| formula | method | average current spin polarisation with electron–phonon scattering alone [%] | largest phonon-limited transport spin polarisation along any direction [%] | magnitude of the mean phonon-limited current spin polarization [%] | e-ph-limited resistivity at 300 K, minimised over current direction [μΩ-cm] |
|---|---|---|---|---|---|
| τ-Co₂₀Al₃B₆ | DFT-PBEsol | 63 | 63 | 63 | 68.69 |